Calculated properties

NaLi$_5$S$_6$ (space group No. 155) by SevenNet-0 (machine-learned potential) → volume of the unit cell (hexagonal axes) 630.2 Å³, number of atoms in the cell 36
CaInAl (space group No. 187) by r2SCAN → volume of the unit cell (Z = 1) 74.19 Å³, volume per atom 24.73 Å³
AgAsO$_2$ (space group No. 5) by PBEsol → volume of the unit cell 259.4 Å³, number of formula units Z 4
BaMg$_2$As$_2$ (space group No. 139) by r2SCAN → volume of the unit cell (Z = 2) 258.3 Å³, volume per atom 25.83 Å³
TaNbS$_4$ (space group No. 10) by r2SCAN+D3(BJ) → volume of the unit cell 116.4 Å³, number of formula units Z 1, volume per atom 19.39 Å³
BaSc(PO$_4$)$_2$ (space group No. 164) by r2SCAN → volume of the unit cell 179.2 Å³, number of formula units Z 1
Cu$_3$BSe$_4$ (space group No. 121) by r2SCAN+rVV10 → volume of the unit cell 292.8 Å³, number of atoms in the cell 16
Mg$_2$CdZnTeSe$_3$ (space group No. 25) by PBEsol → volume of the unit cell 217.5 Å³, number of formula units Z 1, volume per atom 27.18 Å³
LaRhGe (space group No. 198) by r2SCAN → volume of the unit cell (Z = 4) 272.6 Å³
ordered Ga$_{0.5}$Al$_{0.5}$Sb$_{0.25}$As$_{0.75}$ (space group No. 115) by PBEsol → volume of the unit cell 194.8 Å³, number of atoms in the cell 8
MnCoB4 (space group P21/m) by r2SCAN → volume of the unit cell (Z = 2) 86.40 Å³
TiSn$_3$O$_8$ (space group No. 156) by MACE-MPA-0 (machine-learned potential) → volume of the unit cell (12 atoms) 344.5 Å³